Computed values

r²SCAN+U run on Sr2FeNpO6 [P21/c] finished: compression modulus = 122 GPa
r²SCAN run on Al1 Pt3 Si5 [C2/c, monoclinic] finished: compression modulus = 169 GPa
PBEsol run on C1 Si6 Sn1 [P-42m, tetragonal] finished: compression modulus = 96 GPa
r²SCAN run on Ag2 Sn2 Y1 [I4/mmm, tetragonal] finished: compression modulus = 76 GPa
r²SCAN run on As1 Cu2 La2 O2 Se1 [P4mm, tetragonal] finished: compression modulus = 80 GPa
r²SCAN run on Sb1 Sc4 Te3 [P6₃/mmc, hexagonal] finished: compression modulus = 68 GPa
rVV10 run on TaSe2 [R-3m], on the lattice of TaS2 finished: compression modulus = 94 GPa; vs expt.: unstrained TaSe2 (phase not stated): bulk modulus = 44 GPa
MACE-MPA-0 (machine-learned potential) run on Co2 Ga3 Ni1 [P4/mmm, tetragonal] (remark: doubtful: it relaxed to a cell whose proportions differ from the given one's by over 8%) finished: compression modulus = 168 GPa
r²SCAN+rVV10 run on Ba3 Mo2 O9 [R-3c, rhombohedral] finished: compression modulus = 85 GPa
r²SCAN+U run on VO(SO₄) (vanadium(IV) oxide sulfate) [C2, monoclinic] finished: compression modulus = 53 GPa
r²SCAN run on C6 Co1 K2 N6 Na1 [P2₁/c, monoclinic] finished: compression modulus = 21 GPa
r²SCAN run on WC-type hafnium monosulfide [P-6m2, hexagonal] finished: compression modulus = 160 GPa
r²SCAN run on spinel magnesium gallate [Fd-3m, cubic] finished: compression modulus = 186 GPa; vs expt.: bulk modulus = 192 GPa (spinel, single crystal, 298 K, calculated from measured stiffnesses)
MACE-MPA-0+D3(BJ) (machine-learned potential) run on YInSe3 [R3m] finished: compression modulus = 36 GPa
r²SCAN run on Al1 N2 Nb1 [P6₃mc, hexagonal] finished: compression modulus = 257 GPa
PET-OMat-S (machine-learned potential) run on Cd2 Hg1 Mg1 S1 Te3 [Pm, monoclinic] finished: compression modulus = 36 GPa
r²SCAN+U run on Ni3B7O13I [R3c] finished: compression modulus = 150 GPa
r²SCAN+rVV10 run on 2H-tantalum disulfide finished: compression modulus = 54 GPa
PBEsol run on Co2 Fe6 Ni1 Pd3 [P4mm, tetragonal] finished: compression modulus = 200 GPa
PET-OMat-S (machine-learned potential) run on Bi1 O4 Y1 [C2/c, monoclinic] finished: compression modulus = 121 GPa
r²SCAN run on Ni1 Y3 Zn3 [Imm2, orthorhombic] finished: compression modulus = 69 GPa
r²SCAN run on Co1 Mo1 Ru2 [P4/mmm, tetragonal] finished: compression modulus = 263 GPa
r²SCAN+rVV10 run on Mo2 S1 Se3 [P-6m2, hexagonal] finished: compression modulus = 52 GPa
r²SCAN+rVV10 run on Ba2 C3 [C2/m, monoclinic] finished: compression modulus = 55 GPa